{"formula": "Sc₃Cu₂Zn₃", "sg": "P6̄2m", "xc": "DFT (r2SCAN)", "lightness in the CIE L*a*b* color space": 81, "CIELAB a* (+ red, − green)": -5, "CIELAB yellow-blue coordinate b*": 6, "C* value in CIELAB color space": 8}